Ca4RhPd3 (space group No. 123) by r2SCAN => field gradient Vzz (Ca) -0.38 ×10²¹ V/m², field gradient's asymmetry (Ca) 0.08, quadrupole coupling size (Ca) 0.372 MHz, highest NQR line (Ca) 0.080 MHz
BaAgSn2S4 (space group No. 63) by r²SCAN+rVV10 => field gradient Vzz (Sn) -4.62 ×10²¹ V/m², field gradient's asymmetry (Sn) 0.68
Sc5AsSe4 (space group No. 71) by r2SCAN => field gradient Vzz (As) 1.96 ×10²¹ V/m², field gradient's asymmetry (As) 0.24, quadrupole coupling size (As) 14.7 MHz, highest NQR line (As) 7.43 MHz
MnNi12Ga3 (space group No. 123) by r2SCAN => field gradient Vzz (Mn) 0.06 ×10²¹ V/m², field gradient's asymmetry (Mn) 0.00, quadrupole coupling size (Mn) 0.447 MHz, highest NQR line (Mn) 0.134 MHz
zircon-type ScVO4 (space group I41/amd) by r2SCAN => field gradient Vzz (Sc) 4.46 ×10²¹ V/m², field gradient's asymmetry (Sc) 0.00, quadrupole coupling size (Sc) 23.7 MHz, highest NQR line (Sc) 5.08 MHz, field gradient Vzz (V) -3.26 ×10²¹ V/m², field gradient's asymmetry (V) 0.00
C9H13Cl2N3O4PtS (space group No. 2) by r²SCAN+rVV10 => field gradient Vzz (S) -8.43 ×10²¹ V/m², field gradient's asymmetry (S) 0.66, quadrupole coupling size (S) 14.1 MHz, highest NQR line (S) 7.57 MHz
Mg2Rh3Sn (space group No. 164) by r2SCAN => field gradient Vzz (Mg) 0.04 ×10²¹ V/m², field gradient Vzz (Sn) -0.90 ×10²¹ V/m², field gradient's asymmetry (Sn) 0.00
CsRbCu2F8 (space group I-4) by r2SCAN => field gradient Vzz (Cs) -1.49 ×10²¹ V/m², field gradient's asymmetry (Cs) 0.00, quadrupole coupling size (Cs) 0.124 MHz, highest NQR line (Cs) 0.027 MHz, field gradient Vzz (Rb) -0.70 ×10²¹ V/m², field gradient's asymmetry (Rb) 0.00
Ca2Mg2In2N (space group No. 141) by r2SCAN => field gradient Vzz (Ca) -7.75 ×10²¹ V/m², field gradient's asymmetry (Ca) 0.08, quadrupole coupling size (Ca) 7.64 MHz, highest NQR line (Ca) 1.64 MHz, field gradient Vzz (Mg) -2.58 ×10²¹ V/m², field gradient's asymmetry (Mg) 0.14
Au2PtAl (space group No. 99) by r2SCAN => field gradient Vzz (Al) -0.06 ×10²¹ V/m², field gradient's asymmetry (Al) 0.00, highest NQR line (Al) 0.060 MHz
PbInBr2Cl (space group No. 63) by r²SCAN+rVV10 => field gradient Vzz (Pb) 8.70 ×10²¹ V/m², field gradient's asymmetry (Pb) 0.38, field gradient Vzz (In) 0.63 ×10²¹ V/m², field gradient's asymmetry (In) 0.60, quadrupole coupling size (In) 11.8 MHz, highest NQR line (In) 1.91 MHz
Ir2TiGe (space group No. 139) by r2SCAN => field gradient Vzz (Ti) -3.17 ×10²¹ V/m², field gradient's asymmetry (Ti) 0.00, quadrupole coupling size (Ti) 18.9 MHz, highest NQR line (Ti) 4.06 MHz, field gradient Vzz (Ge) 3.75 ×10²¹ V/m², field gradient's asymmetry (Ge) 0.00